{"formula": "Hf2SeS3", "sg": "P-3m1, No. 164", "xc": "HSE06 + SOC", "intrinsic a-axis conductivity per unit relaxation time (σa/τ) at T = 900 K [×10¹⁸ per Ω m s]": 0.0014, "undoped conductivity σ along lattice vector c divided by scattering time τ at 900 K [×10¹⁸ per Ω m s]": 0.00083}
{"formula": "Cu2Al2Te3S", "sg": "C2, No. 5", "xc": "r2SCAN + SOC", "undoped electrical conductivity over relaxation time along the best-conducting direction at 900 K [×10¹⁸ per Ω m s]": 0.00087, "undoped electrical conductivity over relaxation time along the second principal axis at 900 K [×10¹⁸ per Ω m s]": 0.00079, "lowest principal conductivity over scattering time at 900 K without doping [×10¹⁸ per Ω m s]": 0.00066}
{"formula": "YbIn2Se4", "sg": "Cccm", "xc": "r2SCAN + SOC", "remark": "The undoped crystal's own electrons and holes change the coefficient by 10 μV/K or more up to 10²¹ per cm³ at 300 K, up to 10²¹ at 600 K and up to 10²¹ at 900 K, and the second set's often at heavier doping and lower temperature too. Those values, of which some even have their sign reversed, hang on the overlap, and on giving electrons and holes the same relaxation time. r2SCAN can close a real gap. HSE06 gives these bands a gap of 0.88 eV; The holes are so heavy that they may hop rather than move in bands, which the calculation assumes", "intrinsic a-axis conductivity per unit relaxation time (σa/τ) at T = 300 K [×10¹⁸ per Ω m s]": 41, "intrinsic a-axis conductivity per unit relaxation time (σa/τ) at T = 600 K [×10¹⁸ per Ω m s]": 75, "intrinsic a-axis conductivity per unit relaxation time (σa/τ) at T = 900 K [×10¹⁸ per Ω m s]": 95, "intrinsic σ/τ along b at 300 K [×10¹⁸ per Ω m s]": 3.7, "intrinsic σ/τ along b at 600 K [×10¹⁸ per Ω m s]": 11, "intrinsic σ/τ along b at 900 K [×10¹⁸ per Ω m s]": 17}
{"formula": "BaAg2SiSe2S2", "sg": "C2, No. 5", "xc": "HSE06 + SOC", "σ/τ at zero doping and T = 900 K [×10¹⁸ per Ω m s]": 0.00015}